crystal, space group, theory, remark, result
tetragonal Au₃ZnGa₂ intermetallic, "P4/mmm, #123", N12, doubtful: it relaxed to a cell whose proportions differ from the given one's by over 8%, volume of the unit cell (Z = 1) 99.05 Å³
NaLiBa2Nb4O12, I4/mmm, PBEsol, -, unit-cell volume 516.9 Å³; number of formula units Z 2
La2AgGa, Fm-3m, r2SCAN, -, unit cell volume 440.8 Å³; number of formula units Z 4
Hf3ZrO8, I-42m, r2SCAN, -, unit cell volume (24 atoms) 267.4 Å³; volume per atom 11.14 Å³
trigonal magnesium vanadium oxide Mg₄V₂O₉, "P-3c1, #165", r2SCAN+U, -, unit cell volume (30 atoms) 297.3 Å³
tetragonal Cr₃Ir₄ intermetallic, "I4/mmm, #139", PET-OMat-S (machine-learned potential), -, cell volume (14 atoms) 187.6 Å³; volume per atom 13.40 Å³
B2 CoAl, Pm-3m, MACE-MPA-0 (machine-learned potential), -, conventional cell volume 23.16 Å³; number of formula units Z 1
SnO2, P6222, SevenNet-l3i5+D3(BJ) (machine-learned potential), -, unit-cell volume 208.9 Å³; number of atoms in the cell 9
cubic MgTiIrGa intermetallic, "F-43m, #216", SCAN, -, volume of the unit cell 233.5 Å³; number of atoms in the cell 16
cubic sodium palladium nitride NaPd₃N, "Pm-3m, #221", r2SCAN, -, cell volume V 72.00 Å³; number of formula units Z 1; volume per atom 14.40 Å³
Zr3Be4Te, P-6m2, r2SCAN, -, unit cell volume 130.5 Å³; number of atoms in the cell 8
rhombohedral ordered Sn₀.₄Ge₀.₆S₀.₂Se₀.₈, "R3m, #160", PBEsol, -, "unit cell volume (hexagonal axes, 30 atoms) 692.4 Å³; volume per atom 23.08 Å³"